Calculated properties

film of fcc Au(110) on orthorhombic PbBi2S4(001) | r2SCAN+rVV10 with HSE06 band edges (remark: this method failed a lab check: a barrier's change between two metals on one substrate) | Schottky barrier to the valence band: 0.983 eV